Calculated properties

When Au3Ta (Fm-3m) is calculated with GGA-PBE (remark: doubtful: it includes the strain energy of another functional's geometry), the energy of mixing from Ta and Au in the Im-3m structure is 3.288 meV/atom.
We ran r²SCAN, of the electrons alone, at long wavelengths on MgTlCl3 (Pnma) and found that its birefringence is 0.007 and its refractive index is 1.886.
In the lab, LiInS2 (Pna21) shows a density of 3.44 g/cm³ (single crystal, annealed, rose-coloured). When LiInS2 (Pna21) is calculated with r²SCAN+rVV10, the density is 3.43 g/cm³, the energy above competing phases is -47 meV/atom and the cohesive energy is 3.73 eV/atom.
When AlFe3O6 (R3m) is calculated with r2SCAN meta-GGA, the density is 4.69 g/cm³ and the cohesive energy is 5.47 eV/atom.
When Hf2Al2Ba4O11 (P63/mmc) is calculated with r2SCAN meta-GGA, the formation energy is -3.41 eV per atom.
We ran Boltzmann equation in r²SCAN on FePSe (P21/c) and found that its share of the lattice thermal conductivity that is tunnelling between modes at 300 K by the Boltzmann equation in r2SCAN is 1 %, its mean lattice thermal conductivity in r2SCAN at 300 K is 30.1 W/(m K), its ratio of the best direction's lattice thermal conductivity to the worst's at 300 K by the Boltzmann equation in r2SCAN is 1.34, its lattice thermal conductivity in its worst direction at 300 K by the Boltzmann equation in r2SCAN is 24.88 W/(m K) and its mean width of the phonons, as a share of their frequency, at 300 K by the Boltzmann equation in r2SCAN is 0.2 %.
We ran r2SCAN meta-GGA on AuCs5Se2 (P4/nmm) and found that its density is 4.45 g/cm³, its energy above competing phases is 10 meV/atom and its cohesive energy is 2.53 eV/atom.
We ran r²SCAN+D3(BJ)-ATM on a sheet of TaWS4 (Cm) (1 layer) and found that its cleavage energy is 0.35 J/m².
When Pd5Cl14 (P-1) is calculated with HSE06 hybrid DFT, the theoretical least direct gap is 1.64 eV.
When hexagonal Li3P (P63/mmc) is calculated with GGA-PBEsol (remark: doubtful), the shortest distance from P to its first shell of neighbours is 2.425 Å.
When WMo3O8 (Pmm2) is calculated with rev-vdW-DF2, the hole mass (harmonic mean over directions) is 0.497 m_e.
When Ga2AlAs3 (Imm2) is calculated with revPBE, the theoretical smallest direct gap is 1.074 eV.